{"formula": "InAl6P7", "sg": "R3m, rhombohedral", "xc": "DFT (PBEsol)", "unit-cell volume (hexagonal axes) [Å³]": 886.9, "number of formula units Z": 3}
{"formula": "Sr3Ga2O6", "sg": "R-3m", "xc": "r2SCAN meta-GGA", "unit-cell volume (hexagonal axes, Z = 9) [Å³]": 1605}
{"formula": "Heusler Rh2MnPb", "xc": "r2SCAN meta-GGA", "unit-cell volume [Å³]": 257.0, "number of formula units Z": 4}
{"formula": "NaLiNb2Se6", "sg": "R32, rhombohedral", "xc": "DFT (PBE)", "unit-cell volume (hexagonal axes) [Å³]": 711.5, "number of atoms in the cell": 30}
{"formula": "10H-SiC", "sg": "P3m1", "xc": "PET-OMat-S (machine-learned potential)", "unit-cell volume [Å³]": 209.8, "number of atoms in the cell": 20}
{"formula": "MnAu6Al2", "sg": "C2/m, monoclinic", "xc": "r2SCAN meta-GGA", "unit-cell volume (18 atoms) [Å³]": 298.1}
{"formula": "ZrPt2S2Se4", "sg": "P3m1, trigonal", "xc": "r2SCAN+D3(BJ)", "unit-cell volume [Å³]": 196.6, "number of atoms in the cell": 9}
{"formula": "Bi2InS4Cl", "sg": "C2/m, monoclinic", "xc": "HSE06 hybrid DFT", "remark": "doubtful: it relaxed to a cell whose proportions differ from the given one's by over 8%", "unit-cell volume (Z = 2) [Å³]": 407.1, "volume per atom [Å³]": 25.44}
{"formula": "Cs2NaBiCl6 (cesium sodium bismuth chloride)", "sg": "Fm-3m, cubic", "xc": "DFT (PBE)", "unit-cell volume [Å³]": 1352, "number of formula units Z": 4, "volume per atom [Å³]": 33.79}
{"formula": "Bi5SbWO12", "sg": "P1, triclinic", "xc": "r2SCAN meta-GGA", "unit-cell volume (19 atoms) [Å³]": 294.7}
{"formula": "Si3Ge3N8", "sg": "R3", "xc": "DFT (PBEsol)", "unit-cell volume (hexagonal axes, 42 atoms) [Å³]": 437.9, "volume per atom [Å³]": 10.43}
{"formula": "In4Ga4SSe7", "sg": "Pm, monoclinic", "xc": "r2SCAN+D3(BJ)", "unit-cell volume [Å³]": 425.6, "number of atoms in the cell": 16}
{"formula": "AlBAs2", "sg": "R3m, rhombohedral", "xc": "PBE+D3", "unit-cell volume (hexagonal axes, 12 atoms) [Å³]": 222.1}
{"formula": "Mg4Te3S", "sg": "Pmm2, orthorhombic", "xc": "r2SCAN meta-GGA", "unit-cell volume [Å³]": 244.9, "number of atoms in the cell": 8}
{"formula": "MgGeN2 (magnesium germanium nitride)", "sg": "R3m, rhombohedral", "xc": "DFT (PBEsol)", "unit-cell volume (hexagonal axes) [Å³]": 143.6, "number of formula units Z": 3}
{"formula": "HgScIO6", "sg": "P-31c", "xc": "r2SCAN+D4", "unit-cell volume [Å³]": 234.9, "number of atoms in the cell": 18, "volume per atom [Å³]": 13.05}
{"formula": "Y5Ag2Sb", "sg": "I4/mcm, tetragonal", "xc": "r2SCAN meta-GGA", "unit-cell volume (Z = 4) [Å³]": 860.5, "volume per atom [Å³]": 26.89}
{"formula": "Pt2Cu3", "sg": "P-3m1, trigonal", "xc": "SevenNet-0 (machine-learned potential)", "unit-cell volume [Å³]": 77.60, "number of formula units Z": 1, "volume per atom [Å³]": 15.52}
{"formula": "CsY14Zr7Ni14Si14Cl14", "sg": "P-3, trigonal", "xc": "r2SCAN+rVV10", "unit-cell volume [Å³]": 1489, "number of formula units Z": 1}
{"formula": "NiTcO3", "sg": "R-3, rhombohedral", "xc": "PBE+U", "unit-cell volume (hexagonal axes) [Å³]": 318.3, "number of atoms in the cell": 30}
{"formula": "ThOSe (thorium oxyselenide)", "sg": "P4/nmm, tetragonal", "xc": "r2SCAN meta-GGA", "unit-cell volume (6 atoms) [Å³]": 115.4, "volume per atom [Å³]": 19.24}
{"formula": "PBr2Cl", "sg": "P-1, triclinic", "xc": "r2SCAN+D4", "unit-cell volume [Å³]": 257.4, "number of atoms in the cell": 8}
{"formula": "Ge2ZrSnO6", "sg": "Fm-3m", "xc": "DFT (PBEsol)", "unit-cell volume [Å³]": 530.8, "number of formula units Z": 4}
{"formula": "Mn3SiSe5", "sg": "Pmn21", "xc": "r2SCAN+rVV10", "unit-cell volume (72 atoms) [Å³]": 1576}